Q: What does r2SCAN+rVV10 with HSE06 band edges give for interstitial V in sulvanite-type Cu3VTe4 (P-43m) (remark: further charges may be stable)?
A: The ZPL energy for hole capture by the 0 charge state is 0.60 eV, the lattice relaxation energy for hole capture by the 0 charge state is 0.08 eV, the emission peak energy for radiative hole capture in charge state 0 is 0.52 eV and the full width at half maximum of the emission band at 300 K for hole capture at charge 0 is 0.15 eV.

Q: What does DFT (r2SCAN) give for Pu2Rh2In (P4/mbm)?
A: The plasma frequency is 2.59 eV, the Fermi-surface rms average of vF is 2.12 ×10⁵ m/s, the bulk resistivity × electron mean free path is 19.9 ×10⁻¹⁶ Ω m², the lowest plasma frequency ωp is 2.41 eV, the maximum Drude plasma frequency is 2.93 eV and the ρλ along the most favorable axis is 15.9 ×10⁻¹⁶ Ω m².